Computed values

With r2SCAN, we obtain for cubic BaNi4Sn12 [#204] a DOS at E_F with SOC of 0.46 per eV per atom.